Compound	Space group	Case	Theory	Share of the heat-carrying phonons' scattering that is by four-phonon collisions at 300 K by the Boltzmann equation in HSE06 [%]	Free path beyond which half of the heat is carried at 300 K by the Boltzmann equation in HSE06 [nm]
VSnGaO5	P-1, No. 2	temperature: 300	DFT-HSE06	3.4	65.9